Calculated properties

Calculations on BiGa3(BO3)4 in R32 with r²SCAN shifted to the HSE06 gap yield an onset of direct absorption at 1 per μm of 5.60 eV, a theoretical onset above band gap of 0.16 eV, an onset of direct absorption at 10 per μm of 5.64 eV, a direct absorption at 589 nm of 0.00 per μm and an efficiency of an ideal solar cell 0.5 μm thick by direct absorption of 0.0 %. With HSE06, we obtain for C12H10CoN8 in #2 a theoretical layer band gap of 2.80 eV. With r2SCAN, we obtain for LaO3Yb perovskite (at 300 K) a lattice thermal conductivity within one 100 nm grain (a) of 2.0 W/(m K), a lattice thermal conductivity within one 100 nm grain (b) of 2.0 W/(m K) and a lattice thermal conductivity within one 100 nm grain (c) of 2.1 W/(m K). Calculations on a (210) slab of magnesium titanium rhodium boride (Mg2TiRh5B2) in #127 (Rh2B2 termination above Rh) with r2SCAN yield a work function of 4.8 eV. With r2SCAN, we obtain for AlB4Na3O9 in #11 a nearest neighbours (B–O) of 1.37 Å, a nearest neighbours (Al–O) of 1.75 Å and a nearest neighbours (Na–O) of 2.17 Å. Calculations on inverse perovskite Ba3OPb with r²SCAN+rVV10 yield a bulk modulus of 41 GPa. With r2SCAN, we obtain for GdMg3Tl2Y2Zn in #38 a plasma frequency of 2.15 eV, a rms Fermi velocity of 3.34 ×10⁵ m/s, a resistivity times mean free path of 40.1 ×10⁻¹⁶ Ω m², a lowest plasma frequency of 1.33 eV, a highest plasma frequency of 3.15 eV and a resistivity times mean free path along best axis of 19.2 ×10⁻¹⁶ Ω m². Calculations on tau-B6Co23 with r2SCAN yield a rms displacement along one axis at 298 K (Co) of 0.069 Å and a rms displacement along one axis at 298 K (B) of 0.074 Å. Calculations on Ag2CuSe4Te in #82 with r²SCAN+rVV10 yield a resistivity times mean free path along worst axis of 65.1 ×10⁻¹⁶ Ω m². With r²SCAN+rVV10, we obtain for rubidium silver uranium sulfide (RbAg2U2S6) in #2 an energy of formation of -1.2 eV per atom. With r2SCAN, we obtain for a (110) slab of Y4PdCd intermetallic in #216 a surface energy of 1.2 J/m². Calculations on Mg2CdHg2Te5 in R3m with PBEsol yield a lowest optical phonon at the zone centre (negative if imaginary) of 17.37 cm⁻¹. Calculations on indium selenide (In6Se7) in #11 with r²SCAN+rVV10 yield an electrons per atom (filled shells, In 5s) of 1.2, a band centre from the Fermi level (filled shells, In 5s) of -5.43 eV, an electrons per atom (filled shells, In 5p) of 1.5, an electrons per atom (filled shells, Se 4p) of 4.5 and a band centre from the Fermi level (filled shells, Se 4p) of -3.11 eV. With r2SCAN, we obtain for strontium platinum silicide (SrPtSi2) in #166 an absorption of a small sphere in water (400 to 700 nm) of 22 μm²/μm³ and an absorption of a small sphere in water (700 to 1350 nm) of 9.7 μm²/μm³. Calculations on yttrium bismuth arsenide (Y4BiAs3) in #194 with r²SCAN+rVV10 yield an elastic constant (C11) of 128 GPa, an elastic constant (C12) of 44.4 GPa, an elastic constant (C13) of 54.1 GPa, an elastic constant (C33) of 135 GPa and an elastic constant (C44) of 66.5 GPa. Calculations on Cu(111) on MoB2(01−12) (rhombohedral MoB2 structure) with r²SCAN+rVV10 yield a work of separation of 3.31 J/m², a work of adhesion (at most twice the metal's surface energy) of 3.31 J/m², a contact angle of 38 degrees and a spacing of 1.69 Å.